Calculated properties

cubic AgIn7 (Fm-3m, No. 225) by r²SCAN → unscreened Drude plasma energy 8.82 eV, position of the lowest plasmon resonance 11.06 eV, plasmonic quality factor −ε_1/ε_2 at 633 nm 2.8, solar energy absorption of an opaque layer 10 %, VLT (10 nm film) 15 %, interband ε_2 averaged over 800–2500 nm 69
tetragonal Hf3Pd5 (P4/mmm, No. 123) by r²SCAN → unscreened Drude plasma energy 4.35 eV, lowest bare plasma energy over all polarisations 3.41 eV, position of the lowest plasmon resonance 11.41 eV, solar energy absorption of an opaque layer 49 %, VLT (10 nm film) 45 %, spectral width of the hyperbolic regime 0.00 eV
tetragonal Ta3Ge2 (P4/mbm, No. 127) by r²SCAN → unscreened Drude plasma energy 3.98 eV, lowest bare plasma energy over all polarisations 3.08 eV, position of the lowest plasmon resonance 20.82 eV, plasmonic quality factor −ε_1/ε_2 at 633 nm 0.03, solar energy absorption of an opaque layer 42 %, VLT (10 nm film) 23 %
orthorhombic LaZn4Ga2 (Cmmm, No. 65) by r²SCAN → unscreened Drude plasma energy 5.64 eV, lowest bare plasma energy over all polarisations 5.42 eV, position of the lowest plasmon resonance 12.99 eV, plasmonic quality factor −ε_1/ε_2 at 633 nm 0.01, solar energy absorption of an opaque layer 36 %, VLT (10 nm film) 15 %
Ni4Rh5 (I4/mmm) by r²SCAN → unscreened Drude plasma energy 5.10 eV, lowest bare plasma energy over all polarisations 5.01 eV, position of the lowest plasmon resonance 8.52 eV, plasmonic quality factor −ε_1/ε_2 at 633 nm 0.63, solar energy absorption of an opaque layer 24 %, VLT (10 nm film) 13 %
rhombohedral BaCaNiZn (R3m, No. 160) by r2SCAN+rVV10 → unscreened Drude plasma energy 2.90 eV, lowest bare plasma energy over all polarisations 2.71 eV, position of the lowest plasmon resonance 7.39 eV, plasmonic quality factor −ε_1/ε_2 at 633 nm 0.76, solar energy absorption of an opaque layer 37 %, VLT (10 nm film) 41 %
Tb4ZrAl15 (R-3m) by r²SCAN → unscreened Drude plasma energy 3.81 eV, lowest bare plasma energy over all polarisations 3.54 eV, position of the lowest plasmon resonance 15.30 eV, solar energy absorption of an opaque layer 39 %, VLT (10 nm film) 16 %, spectral width of the hyperbolic regime 0.00 eV
BaAu2In2 (C2/m) by r²SCAN → unscreened Drude plasma energy 4.80 eV, lowest bare plasma energy over all polarisations 4.46 eV, position of the lowest plasmon resonance 9.71 eV, plasmonic quality factor −ε_1/ε_2 at 633 nm 0.77, solar energy absorption of an opaque layer 35 %, VLT (10 nm film) 34 %